Calculated properties

Al7Ni2La3 in R-3m by DFT (r2SCAN) => ρλ along the worst axis 20.1 ×10⁻¹⁶ Ω m²
V3BiAg2S6 in P-62m by DFT (r2SCAN) => ρλ along the worst axis 95.7 ×10⁻¹⁶ Ω m²
Sr8As5Te in I-4 by r2SCAN+rVV10 => ρλ along the worst axis 54.8 ×10⁻¹⁶ Ω m²
HfZn2 in P63/mmc by DFT (r2SCAN) => ρλ along the worst axis 53.9 ×10⁻¹⁶ Ω m²
Ba2Cu3AlGe4 in P-4m2 by DFT (r2SCAN) => ρλ along the worst axis 48.4 ×10⁻¹⁶ Ω m²
Sn3La10As3 in P-62m by DFT (r2SCAN) => ρλ along the worst axis 50.0 ×10⁻¹⁶ Ω m², current spin polarization 17 %
CuScP2 in Fmm2 by DFT (r2SCAN) => ρλ along the worst axis 96.1 ×10⁻¹⁶ Ω m²
TlPt5As in P4/mmm by DFT (r2SCAN) => ρλ along the worst axis 43.5 ×10⁻¹⁶ Ω m²
PdPtAuTe4 in Imma by r2SCAN+rVV10 => ρλ along the worst axis 41.4 ×10⁻¹⁶ Ω m²
CoRh3As4 in Pm by DFT (r2SCAN) => ρλ along the worst axis 50.2 ×10⁻¹⁶ Ω m², current spin polarization 18 %
Zr2HfSc3N6 in C2/m by DFT (r2SCAN) => ρλ along the worst axis 11.4 ×10⁻¹⁶ Ω m²
CoBaGe in Cmme by r2SCAN+rVV10 => ρλ along the worst axis 88.6 ×10⁻¹⁶ Ω m²